crystal, space group, method, unit cell volume (Z = 4) [Å³]
BaAuScSe2S, Cmcm, DFT-r2SCAN, 583.9